Al(100) grown on Mg2PN3(100) by r²SCAN+rVV10 (remark: this method failed a lab check: work of separation) => interfacial work of separation 1.26 J/m^2
Sc8NiGa3 [P6_3mc, No. 186] by r2SCAN meta-GGA => mean net atomic charge of Sc from Bader analysis 1.31 e, mean net atomic charge of Ni from Bader analysis -3.08 e, mean net atomic charge of Ga from Bader analysis -2.46 e
Ho5SiS5 [Cm] by r2SCAN meta-GGA => E_form -2.1 eV/atom
MgAu2Zn [P6_3/mmc, No. 194] by r2SCAN meta-GGA => electronic density of states at the Fermi level N(E_F) 0.34 per eV per atom
Sm2Ir3Ge5 [Ibam] by r2SCAN meta-GGA => interband imaginary permittivity ε″ at 0.5 eV 61, interband imaginary permittivity ε″ at 0.75 eV 31, interband imaginary permittivity ε″ at 1 eV 21, interband imaginary permittivity ε″ at 1.25 eV 20, interband imaginary permittivity ε″ at 1.5 eV 19, interband imaginary permittivity ε″ at 2 eV 14
SbAsN6 [R3], +1.5% uniaxial strain along [11-20], other dimensions held by EV93 (remark: doubtful) => average electronic part of the relative permittivity 9.351, n_avg (long-wavelength limit, mean over directions) 3.058
SrBi2O4 [C2/m, No. 12], uniaxial strain ε = +2% along [001] by r²SCAN+D3(BJ) => cell volume per atom 18 Å³ per atom
NdIrSi3 [I4mm, No. 107] by r²SCAN+SOC (remark: The undoped crystal's own electrons and holes change the coefficient by 10 μV/K or more up to 10²¹ per cm³ at 300 K, up to 10²¹ at 600 K and up to 10²¹ at 900 K, and the second set's often at heavier doping and lower temperature too. Those values hang on the overlap, and on giving electrons and holes the same relaxation time. In the DFT code and without spin-orbit coupling, HSE06 gives these bands no gap) => intrinsic a-axis conductivity per unit relaxation time (σ_a/τ) at room temperature 330 ×10¹⁸ per Ω m s, intrinsic a-axis conductivity per unit relaxation time (σ_a/τ) at T = 600 K 330 ×10¹⁸ per Ω m s, intrinsic a-axis conductivity per unit relaxation time (σ_a/τ) at T = 900 K 340 ×10¹⁸ per Ω m s, c-axis electrical conductivity per relaxation time σ/τ of the undoped material at room temperature 310 ×10¹⁸ per Ω m s, c-axis electrical conductivity per relaxation time σ/τ of the undoped material at 600 K 310 ×10¹⁸ per Ω m s, c-axis electrical conductivity per relaxation time σ/τ of the undoped material at 900 K 310 ×10¹⁸ per Ω m s
Si2C3 [C2/m, No. 12] by HSE06 hybrid DFT => cell volume per atom 10 Å³ per atom
Mg3ZnO4 [Pmmm], interstitial O by r²SCAN with HSE06 band edges => E_ZPL (hole capture, initial charge -1) 3.93 eV, structural relaxation energy after a defect of charge -1 captures a hole 2.46 eV, E_em (radiative h⁺ capture, initial charge -1) 1.47 eV, emission linewidth at room temperature for hole capture by the -1 charge state 0.96 eV
Hf2Pd2AlBi [I-42d], holes by r²SCAN+SOC (remark: The undoped crystal's own electrons and holes change the coefficient by 10 μV/K or more up to 10¹⁹ per cm³ at 600 K and up to 10²⁰ at 900 K, and the second set's often at heavier doping and lower temperature too. Those values, of which some even have their sign reversed, hang on the gap, and on giving electrons and holes the same relaxation time. HSE06 gives these bands a gap of 0.56 eV) => maximum PF/τ at room temperature 18 ×10¹⁰ W/(m K² s), maximum PF/τ at 600 K 40 ×10¹⁰ W/(m K² s), maximum PF/τ at 900 K 52 ×10¹⁰ W/(m K² s)
Hf2ZnGa3 [Cmmm, No. 65] by r2SCAN meta-GGA => interband ε_2 averaged over 800–2500 nm 22
VMoRh6 [P4/mmm] by r2SCAN meta-GGA => modulus of the molybdenum nuclear quadrupole coupling e²Qq/h 0.030 MHz, highest-frequency Mo NQR line 0.009 MHz
Ca2TeSe [R-3m, No. 166] by r²SCAN+rVV10 => pressure coefficient of the band gap dE_g/dP -62.3 meV/GPa, computed bandgap volume deformation potential α_V 2.93 eV, computed hydrostatic deformation potential of the lowest direct gap (dE/d ln V) 1.57 eV, bulk modulus B 47.0 GPa
RuIrCo6 [Pmm2, No. 25] by MACE-MPA-0 (machine-learned potential) => K_0 224 GPa
LaMnAl4 [Cmcm, No. 63] by r2SCAN meta-GGA => n(La 5d) per atom summed over filled states 2.5, normalized first moment of the occupied La 5d projected density of states about E_F -2.33 eV, n(La 4f) per atom summed over filled states 0.2, normalized first moment of the occupied La 4f projected density of states about E_F -1.31 eV, n(Mn 3d) per atom summed over filled states 5.7, normalized first moment of the occupied Mn 3d projected density of states about E_F -2.72 eV
Cr2ZrSbO8 [Cmmm, No. 65] by r²SCAN+U => E_form -2.4 eV/atom
6H-perovskite Ba3ZnSb2O9 by r2SCAN meta-GGA => Ba RMS displacement per axis at 298 K 0.088 angstrom, Zn RMS displacement per axis at 298 K 0.079 angstrom, Sb RMS displacement per axis at 298 K 0.063 angstrom, O RMS displacement per axis at 298 K 0.101 angstrom
delafossite YCuO2 [R-3m, No. 166] by HSE06 hybrid DFT => computed minimum direct energy gap 4.071 eV, median optical excitation energy 9.000 eV
SrZn2O3 [Immm, No. 71] by r2SCAN meta-GGA => modulus of the zinc nuclear quadrupole coupling e²Qq/h 8.17 MHz, highest-frequency Zn NQR line 2.29 MHz
Rb2MgPaSe4 [P2/m, No. 10] by r²SCAN+rVV10 => computed minimum direct energy gap 0.73 eV, computed band-gap energy (incl. SOC) 0.57 eV
Ca7SnN6 [Ibam, No. 72], temperature: 600 K by r2SCAN meta-GGA => cubic anharmonicity of the forces at classical thermal amplitudes as a percentage of the harmonic term 24, four-phonon share of heat-carrying phonon scattering in per cent 23, tunnelling contribution as a percentage of thermal conductivity 46
titanium monoselenide (TiSe) [P-6m2, No. 187] by r2SCAN meta-GGA => 3d-projected local density of states at the Fermi level per eV per titanium atom 0.33, 4p-projected local density of states at the Fermi level per eV per selenium atom 0.003
Pd2RhSe4 [P-1, No. 2] by r2SCAN meta-GGA => real part of the relative permittivity at 633 nm -0.19, ε_2 at 633 nm 21